DFT results

With r2SCAN, we obtain for monoclinic SnTa₂O₆ (space group C2/m) a computed lowest direct energy gap with spin–orbit effects of 2.91 eV. With r²SCAN+rVV10, we obtain for hexagonal RbYTe₂ (space group P6₃/mmc) (absolute temperature 600 K) a frequency below which phonons contribute 50% of κ_L in 100 nm grains of 52 1/cm and a frequency below which phonons contribute 90% of κ_L in 100 nm grains of 108 1/cm. With r2SCAN, we obtain for the cubic Ta₂NbRe(210) surface (space group Fm3̄m) a specific surface energy of 3.14 J/m². Calculations on orthorhombic Pd₁₄CuGa (space group Amm2) with r2SCAN yield a ħω_p of 4.00 eV, a v_F,rms of 2.91 ×10⁵ m/s, an interconnect figure of merit ρλ of 10.9 ×10⁻¹⁶ Ω m², a smallest principal plasma frequency of 3.08 eV, a largest principal plasma frequency of 4.63 eV and a product of bulk resistivity and mean free path (ρ_0λ) along the optimal axis of 8.19 ×10⁻¹⁶ Ω m².